compound & symmetry & system & theory & result \\
\hline
BaMgGeS4 & Fdd2 & - & r²SCAN+rVV10 & mean Bader atomic volume of barium 26.7 Å3; mean Bader atomic volume of magnesium 6.5 Å3; mean Bader atomic volume of germanium 12.7 Å3; mean Bader atomic volume of sulfur 33.3 Å3 \\
NaVO2(IO3)2·H2O & No. 4 & - & r²SCAN+rVV10 & V quadrupolar coupling magnitude 5.83 MHz; highest nuclear quadrupole resonance frequency of vanadium 1.18 MHz \\
Ag2CoH9Rb3 & No. 166 & - & r2SCAN & occupation n_4p per Rb atom 6.0; DOS-weighted average of E − EF over occupied Rb 4p states -11.14 eV; occupation n_3d per Co atom 7.9; DOS-weighted average of E − EF over occupied Co 3d states -1.25 eV; occupation n_4d per Ag atom 9.8; DOS-weighted average of E − EF over occupied Ag 4d states -4.15 eV \\
AlGd2Rh3 & No. 166 & at p = 5 GPa & r2SCAN & electronic density of states near the Fermi level (within about 0.2 eV) 0.411 states/eV per atom; spin polarization near the Fermi level 11.79 %; largest on-site spin moment 7.118 μ_B \\